When scandium orthotantalate (ScTaO4) (No. 14) is calculated with PET-OMAD-S (machine-learned potential), the minimum optical phonon frequency ω_min at the Γ point (imaginary modes negative) is 78.35 1/cm, the orientation-averaged linear thermal expansion coefficient αL(300 K) is 4.335 ppm/K, the thermodynamic Grüneisen parameter γth at 300 K is 0.956, the constant-pressure heat capacity at 300 K is 114.96 J/(mol K) and the entropy at 298.15 K is 114.18 J/(mol K).